DFT results

According to r2SCAN+rVV10, K2SbCl5 (P21/c) has an elastic stiffness constant C46 of -0.7 GPa. At the r2SCAN level, monoclinic Ta4NbMo (#12) shows an elastic stiffness constant C44 of 44.2 GPa, an elastic stiffness constant C55 of 58.8 GPa, an elastic stiffness constant C66 of 48.7 GPa, an elastic stiffness constant C15 of 10.8 GPa, an elastic stiffness constant C25 of 5.1 GPa and an elastic stiffness constant C35 of -14.2 GPa. According to r2SCAN, monoclinic Au4Ga2Bi3 (#12) has an elastic stiffness constant C46 of 6.1 GPa. At the r2SCAN level, orthorhombic Mg3Cu3Ga8 (#71) shows an elastic stiffness constant C11 of 149 GPa, an elastic stiffness constant C12 of 63.0 GPa, an elastic stiffness constant C13 of 42.1 GPa, an elastic stiffness constant C22 of 137 GPa, an elastic stiffness constant C23 of 35.9 GPa and an elastic stiffness constant C33 of 142 GPa. At the r2SCAN level, rock-salt zirconium carbide shows an elastic stiffness constant C11 of 473 GPa, an elastic stiffness constant C12 of 109 GPa and an elastic stiffness constant C44 of 165 GPa. As measured, it has a C11 of 472 GPa (rock salt, single crystal), a C12 of 98.7 GPa (rock salt, single crystal) and a C44 of 159.3 GPa (rock salt, single crystal). At the r2SCAN level, monoclinic Ba2Cu5F14 (#15) shows an elastic stiffness constant C46 of 11.1 GPa. According to r2SCAN, triclinic Ba13In2 (#2) has an elastic stiffness constant C44 of 5.2 GPa, an elastic stiffness constant C55 of 4.9 GPa, an elastic stiffness constant C66 of 6.2 GPa, an elastic stiffness constant C14 of 0.9 GPa, an elastic stiffness constant C15 of -1.1 GPa and an elastic stiffness constant C16 of -0.7 GPa. At the r2SCAN level, cubic Ba4Bi3InO12 (#229) shows an elastic stiffness constant C11 of 246 GPa, an elastic stiffness constant C12 of 63.0 GPa and an elastic stiffness constant C44 of 63.5 GPa. At the r2SCAN level, tetragonal MgRh4Sn3 (#139) shows an elastic stiffness constant C11 of 223 GPa, an elastic stiffness constant C12 of 120 GPa, an elastic stiffness constant C13 of 139 GPa, an elastic stiffness constant C33 of 193 GPa, an elastic stiffness constant C44 of 55.6 GPa and an elastic stiffness constant C66 of 82.2 GPa. According to r2SCAN, orthorhombic BaCu2GaAl2 (#63) has an elastic stiffness constant C11 of 130 GPa, an elastic stiffness constant C12 of 42.7 GPa, an elastic stiffness constant C13 of 32.2 GPa, an elastic stiffness constant C22 of 133 GPa, an elastic stiffness constant C23 of 50.1 GPa and an elastic stiffness constant C33 of 153 GPa. According to r2SCAN, orthorhombic Mo5Pt3 (#65) has an elastic stiffness constant C11 of 379 GPa, an elastic stiffness constant C12 of 231 GPa, an elastic stiffness constant C13 of 261 GPa, an elastic stiffness constant C22 of 398 GPa, an elastic stiffness constant C23 of 221 GPa and an elastic stiffness constant C33 of 390 GPa. At the r2SCAN level, monoclinic nickel monoaluminide (#12) shows an elastic stiffness constant C11 of 328 GPa, an elastic stiffness constant C12 of 106 GPa, an elastic stiffness constant C13 of 88.7 GPa, an elastic stiffness constant C22 of 221 GPa, an elastic stiffness constant C23 of 163 GPa and an elastic stiffness constant C33 of 258 GPa. According to r2SCAN, rhombohedral Y4Ru2Pt (#166) has an elastic stiffness constant C11 of 137 GPa, an elastic stiffness constant C12 of 73.4 GPa, an elastic stiffness constant C13 of 78.2 GPa, an elastic stiffness constant C33 of 120 GPa, an elastic stiffness constant C44 of 50.6 GPa and an elastic stiffness constant C14 of 18.0 GPa. At the r2SCAN level, triclinic Bi6MgNb3O18 (#1) shows an elastic stiffness constant C11 of 167 GPa, an elastic stiffness constant C12 of 24.0 GPa, an elastic stiffness constant C13 of 55.6 GPa, an elastic stiffness constant C22 of 142 GPa, an elastic stiffness constant C23 of 36.3 GPa and an elastic stiffness constant C33 of 107 GPa. At the r2SCAN level, triclinic Mg4Ag2ZnGa2 (#2) shows an elastic stiffness constant C45 of 3.0 GPa, an elastic stiffness constant C46 of -2.1 GPa and an elastic stiffness constant C56 of 8.1 GPa. At the r2SCAN level, monoclinic Y4GaTeS2 (#10) shows an elastic stiffness constant C44 of 60.3 GPa, an elastic stiffness constant C55 of 56.6 GPa, an elastic stiffness constant C66 of 47.6 GPa, an elastic stiffness constant C15 of -15.3 GPa, an elastic stiffness constant C25 of 23.4 GPa and an elastic stiffness constant C35 of 9.3 GPa. According to r2SCAN, tetragonal La14ScMg (#123) has an elastic stiffness constant C11 of 48.3 GPa, an elastic stiffness constant C12 of 9.9 GPa, an elastic stiffness constant C13 of 19.2 GPa, an elastic stiffness constant C33 of 34.3 GPa, an elastic stiffness constant C44 of 22.2 GPa and an elastic stiffness constant C66 of 9.8 GPa. At the r2SCAN+rVV10 level, C20H10N4O2 (P-1) shows an elastic stiffness constant C45 of 2.9 GPa, an elastic stiffness constant C46 of -1.4 GPa and an elastic stiffness constant C56 of -2.0 GPa. According to r2SCAN+rVV10, orthorhombic rubidium calcium bromide (#62) has an elastic stiffness constant C44 of 9.0 GPa, an elastic stiffness constant C55 of 13.7 GPa and an elastic stiffness constant C66 of 11.5 GPa. At the r2SCAN level, tetragonal MgPd9Bi2 (#123) shows an elastic stiffness constant C11 of 198 GPa, an elastic stiffness constant C12 of 119 GPa, an elastic stiffness constant C13 of 119 GPa, an elastic stiffness constant C33 of 186 GPa, an elastic stiffness constant C44 of 61.6 GPa and an elastic stiffness constant C66 of 60.0 GPa. At the r2SCAN+rVV10 level, triclinic KC6O3NH2Cl2 (#2) shows an elastic stiffness constant C45 of 4.7 GPa, an elastic stiffness constant C46 of 0.1 GPa and an elastic stiffness constant C56 of 0.5 GPa. At the r2SCAN+rVV10 level, Sr4Se3S (R-3m) shows an elastic stiffness constant C11 of 88.7 GPa, an elastic stiffness constant C12 of 24.2 GPa, an elastic stiffness constant C13 of 32.6 GPa, an elastic stiffness constant C33 of 80.3 GPa, an elastic stiffness constant C44 of 40.9 GPa and an elastic stiffness constant C14 of -11.8 GPa. According to r2SCAN, monoclinic TbNi2B2 (#15) has an elastic stiffness constant C11 of 320 GPa, an elastic stiffness constant C12 of 121 GPa, an elastic stiffness constant C13 of 97.2 GPa, an elastic stiffness constant C22 of 214 GPa, an elastic stiffness constant C23 of 158 GPa and an elastic stiffness constant C33 of 291 GPa. At the r2SCAN level, orthorhombic Mg3TaRh4 (#47) shows an elastic stiffness constant C11 of 230 GPa, an elastic stiffness constant C12 of 108 GPa, an elastic stiffness constant C13 of 112 GPa, an elastic stiffness constant C22 of 245 GPa, an elastic stiffness constant C23 of 87.1 GPa and an elastic stiffness constant C33 of 234 GPa.